First-principles data

1. NbRh6Sn (P4/mmm): r²SCAN absorption of a small sphere in water (400 to 700 nm) 8.0 μm²/μm³, absorption of a small sphere in water (700 to 1350 nm) 2.9 μm²/μm³
2. NiSb2Te5 (P-3m1): r²SCAN+rVV10 density 6.82 g/cm³, energy above competing phases 48 meV/atom, cohesive energy 3.00 eV/atom, states at Fermi level 0.22 per eV per atom
3. MgNiPtZn (F-43m), on the lattice of MgIrPtZn: r²SCAN theoretical band gap 0.0 eV
4. potassium hexafluoroarsenate (R-3), uniaxial strain ∥ [0001]: -1.5%: r²SCAN lowest optical phonon at the zone centre (negative if imaginary) 61.86 cm⁻¹, mean electronic relative permittivity 1.975, long-wavelength refractive index (mean over directions) 1.405, birefringence (extraordinary less ordinary index) 0.013
5. Zn2Ba2AsSbF2 (P4mm), uniaxial strain ∥ [100]: -0.5%: GAM theoretical smallest direct gap 0.167 eV
6. Ni2Sc (Fd-3m): revTPSS spin moment of Sc 0.00 μB, spin moment of Ni 0.00 μB
7. K6Mo2O9 (P-3m1): r²SCAN shear modulus 11 GPa, Young's modulus 29 GPa
8. Li6TiI8 (R-3m): r²SCAN+U+rVV10 hole mass (in the ab plane) 12 m_e
9. Al6InYN8 (Pm), neutral V_Al defect (site 2 of 6), 32-site supercell: B3LYP (remark: doubtful) theoretical widest gap near the Fermi level 1.517 eV
10. GaN channel with a Ta0.8La0.2O2.3 dielectric: r²SCAN with hybrid band edges (remark: a learned potential made the glass; this method failed a lab check: barrier for electrons) electron barrier 1.546 eV
11. AgYTe2 (P-421m), N_Te defect, defect formation energy minimized over growth conditions: r²SCAN+rVV10 with HSE06 band edges formation energy with Fermi level in mid gap 1.77 eV
12. Fe3MnNb2 (R-3m): r²SCAN states at the Fermi level per eV per atom of its element (Nb 4d) 0.83, states at the Fermi level per eV per atom of its element (Mn 3d) 0.80, states at the Fermi level per eV per atom of its element (Fe 3d) 0.50